r2SCAN+rVV10 run on P-4m2 InGaP2(001) [zincblende (100)] on P63mc ZnS(10-10) [4H polytype] finished: interfacial work of separation = 0.66 J/m^2, closest atomic contact across the interface = 2.34 Å, interface dipole Δ = -0.48 eV
r2SCAN+rVV10 and r2SCAN run on tin monoxide (Pca21) finished: strongest infrared line wavenumber = 441 cm^-1, band strength A of the most intense IR absorption = 459 km/mol, ΣI_IR = 1716 km/mol, max. polar LO freq. = 607 cm^-1
r2SCAN+U shifted to the HSE06 gap run on F6MoNa2Tl (P21/c) finished: RI (λ = 589 nm, ⊥ ab plane) = 1.64, RI at 589 nm (along b) = 1.65, refractive index n_a at 589 nm = 1.67
HSE run on Br2I4NbRb2 (C2/m) finished: calculated band-gap energy = 1.51 eV
r²SCAN run on Au2Si2Yb (I4/mmm) finished: asymmetry parameter of the electric field gradient at Si = 0.00
PBE0-1/3 run on BiK2Na (F-43m) finished: calculated band-gap energy = 1.59 eV
r2SCAN with HSE06 band edges run on ordered Mg0.75Hg0.25S (P-43m), Al_Mg finished: (+/0) CTL above the VBM = 2.93 eV, (+/0) CTL below the CBM = 0.04 eV
r2SCAN+rVV10 run on Fr2S2 (Immm) finished: per-atom electron population of the occupied S(3p) states = 4.9, centroid of the occupied S 3p PDOS (E_VBM = 0) = -2.28 eV
r²SCAN run on Ir2Mg2Sr (I4/mmm) finished: volume-normalized absorption cross section of a small nanosphere in water (400–700 nm) = 12 μm²/μm³, volume-normalized absorption cross section of a small nanosphere in water (700–1350 nm) = 3.6 μm²/μm³
HSE run on CoNi7 (Fm-3m) finished: DOS within ~0.2 eV of E_F = 0.444 states/eV per atom, near-E_F spin polarization = -45.57 %, highest spin moment of any atom = 2.121 Bohr magnetons
HSE run on ordered NiGa0.5Al0.5 (P4/mmm) finished: calculated band-gap energy = 0.00 eV
r²SCAN run on Y3Sc2Al3O12 (Ia-3d), neutral O vacancy, O-rich finished: formation energy E_f = 6.83 eV
r2SCAN+rVV10 run on ZnSnAsP (I-42d), randomly mixed alloy finished: alloy mixing energy E_mix = 4.2 meV per atom, regular solution parameter Ω = 0.033 eV per shared site, calculated density = 5.10 g/cm^3, deviation from Vegard's law, (V − V_Vegard)/V_Vegard = -0.1 %
SevenNet-0 (machine-learned potential) run on InY5 (P4/mmm) finished: incompressibility = 44 GPa
r2SCAN+rVV10 run on MgAu2HF11 (P21/c) finished: hull distance = 5 meV per atom, cohesive energy per atom = 3.17 eV atom⁻¹, calculated density = 5.08 g/cm^3, formation enthalpy with spin-orbit coupling = -1.759 eV atom⁻¹
r²SCAN run on Mo3Ti5 (Pmm2) finished: formation enthalpy = -0.04 eV atom⁻¹